Calculated properties

At the DFT-r2SCAN level, RbZnSn3 [Cmcm] shows a magnetic moment of 0.00 μB per formula unit. According to DFT-r2SCAN, AgCuCoSn [F-43m] (remark: another spin order may be lower) has a net moment per formula unit of 1.71 μB. At the r2SCAN+U level, orthorhombic perovskite ferrous titanate shows a net moment per formula unit of 0.00 μB. According to DFT-r2SCAN, O$_{10}$Po$_{2}$Ti$_{3}$ [No. 1] has a net magnetic moment of 0.00 μB per formula unit. According to DFT-r2SCAN, HgInLu [No. 186] has a net magnetic moment of 0.00 μB per formula unit. At the r2SCANh level, Ca$_{7}$HgMo$_{8}$O$_{32}$ [No. 82] shows a total spin moment of 0.00 μB/formula unit. According to DFT-r2SCAN, Cr$_{3}$Fe$_{2}$MgO$_{8}$ [No. 166] has a total spin moment of 0.00 μB per formula unit. At the DFT-r2SCAN level, CrGaMnMo [No. 216] shows a total magnetic moment per formula unit of 5.15 μB. At the DFT (LDA) level, LiCoPO$_{4}$ (lithium cobalt(II) phosphate) [No. 62] (remark: other calculations of this phase find no net moment) shows a magnetic moment per formula unit of 3.00 μB. At the r2SCAN+rVV10 level, Nb$_{2}$S$_{6}$V [No. 8] (remark: another spin order may be lower) shows a total spin moment of 2.83 μB per formula unit. At the DFT-PBE level, ErPtSn [P-62m] (remark: 4f moments left out) shows a magnetic moment of 0.00 μB/formula unit. According to DFT-HSE06, Mg2CuAs2O8 [P-1] (remark: other calculations of this phase find no net moment) has a total magnetic moment of 1.00 μB per formula unit. At the DFT-r2SCAN level, NbVBr6 [Fm-3m] (remark: another spin order may be lower) shows a total spin moment of 2.0 μB/formula unit. According to DFT-r2SCAN, CPbY$_{3}$ [No. 221] has a magnetic moment per formula unit of 0.00 μB. According to DFT-r2SCAN, Au$_{2}$CdCsLi [No. 119] has a magnetic moment of 0.00 μB per formula unit. According to r2SCAN+U, KNi$_{3}$O$_{11}$P$_{3}$ [No. 14] (remark: the magnetic order is undecided) has a total spin moment of 0.00 μB/formula unit.